We ran MS-PBEl on AlB2-type ZrB2 (P6/mmm) and found that its cell volume (Z = 1) is 30.85 Å³.